DFT results

According to DFT-PBEsol, Ta substituting for V in V2PdAuS4 (P-3m1) (1 in 8) has an a-axis length of 3.128 Å, a cell parameter along the c axis of 15.04 Å, an average bond length at the dopant site (6 nearest neighbors) of 2.394 Å and a per-atom volume change ΔV/V0 of 1.758 %.